orthorhombic Ta2VCN2 [Ama2]; HISS+SOC; volume of the unit cell (Z = 4) 256.5 Å³
tetragonal Al2SeS2 [I4_1md]; r2SCAN+rVV10; volume of the unit cell (Z = 4) 480.0 Å³
Pd2In3 [P-3m1]; GGA-PBEsol; volume of the unit cell (Z = 1) 98.08 Å³; volume per atom 19.62 Å³
rhombohedral Ti3Ni20P6 [R3m]; r²SCAN; volume of the unit cell (hexagonal axes) 969.2 Å³; number of atoms in the cell 87
monoclinic Ta3Rh7 [C2/m]; r²SCAN; volume of the unit cell (Z = 2) 295.0 Å³
hexagonal LaInAl [P6_3/mmc]; GGA-PBEsol; volume of the unit cell 150.8 Å³; number of formula units Z 2; volume per atom 25.14 Å³
monoclinic TlHI2 [C2/c]; r2SCAN+rVV10; volume of the unit cell 583.4 Å³; number of formula units Z 4; volume per atom 36.46 Å³
orthorhombic SnPb3Ge2Si2 [Fmm2]; PET-OMAD-S (machine-learned potential) (remark: doubtful: it relaxed to a cell whose proportions differ from the given one's by over 8%); volume of the unit cell 948.8 Å³; number of formula units Z 4
orthorhombic Li3MnCuAs2 [Pmm2]; r²SCAN; volume of the unit cell 106.0 Å³; number of atoms in the cell 7
tetragonal Li2HfTiPt2Ga2 [P-4m2]; r²SCAN; volume of the unit cell 118.4 Å³; number of formula units Z 1
rhombohedral Pb2Se3 [R-3c]; r2SCAN+rVV10; volume of the unit cell (hexagonal axes, 30 atoms) 913.2 Å³
monoclinic TlBiP2Se6 [P2_1/c]; r2SCAN+rVV10; volume of the unit cell 1070 Å³; number of atoms in the cell 40
Sn4Ge3C [P-43m]; PET-MAD-S 1.6 (machine-learned potential); volume of the unit cell 200.9 Å³; number of atoms in the cell 8; volume per atom 25.12 Å³
orthorhombic LiMg2Pt3Sb3 [Imm2]; r²SCAN; volume of the unit cell (Z = 2) 365.9 Å³; volume per atom 20.33 Å³
rhombohedral Ge3Pb11 [R3m]; MACE-MPA-0 (machine-learned potential); volume of the unit cell (hexagonal axes, Z = 3) 1590 Å³
MoZr3Nb2N6 [P-6m2]; r2SCAN+SOC; volume of the unit cell (12 atoms) 134.1 Å³; volume per atom 11.17 Å³
monoclinic V4Mo3O19 [P2_1/m]; r2SCAN+rVV10; volume of the unit cell 646.9 Å³; number of atoms in the cell 52
Y2LuAuZn2 [P-3m1]; r²SCAN; volume of the unit cell (Z = 1) 133.2 Å³
orthorhombic PtFeCoNi [Pmm2]; MACE-MPA-0 (machine-learned potential); volume of the unit cell 50.47 Å³; number of atoms in the cell 4
orthorhombic HgICl [Pmc2_1]; r2SCAN+D4; volume of the unit cell 204.5 Å³; number of atoms in the cell 6; volume per atom 34.09 Å³
tetragonal ordered Hf0.5Ti0.5C [I4_1/amd]; r²SCAN; volume of the unit cell 182.1 Å³; number of atoms in the cell 16
cubic Cs2PdH6 [Fm-3m]; PET-MAD-S 1.6 (machine-learned potential); volume of the unit cell (36 atoms) 722.9 Å³
monoclinic Y2NiCu2 [C2/m]; r²SCAN; volume of the unit cell (Z = 4) 380.6 Å³
Y3FeNi2 [P4/mmm]; HSE06; volume of the unit cell 114.2 Å³; number of formula units Z 1; volume per atom 19.03 Å³
Zn6S5Se [P3m1]; r²SCAN; volume of the unit cell (Z = 1) 241.2 Å³
orthorhombic Hf2AlSi2 [Immm]; r²SCAN; volume of the unit cell (Z = 2) 165.9 Å³
trigonal ZrMoN2 [P-3m1]; MACE-MPA-0 (machine-learned potential); volume of the unit cell 45.61 Å³; number of formula units Z 1
triclinic Pb2Bi2NiTi3O12 [P1]; r2SCAN+U+rVV10; volume of the unit cell (20 atoms) 250.8 Å³
cubic BaSrNiWO6 [F-43m]; r2SCAN+U; volume of the unit cell 511.6 Å³; number of formula units Z 4; volume per atom 12.79 Å³
tetragonal TaTiSi [I4/mmm]; MACE-MPA-0 (machine-learned potential); volume of the unit cell (Z = 4) 187.8 Å³
orthorhombic Ba2CrS4 [Pnma]; HSE06; volume of the unit cell (28 atoms) 750.1 Å³; volume per atom 26.79 Å³
orthorhombic CdSnPSb [I2_12_12_1]; GGA-PBEsol; volume of the unit cell (16 atoms) 469.8 Å³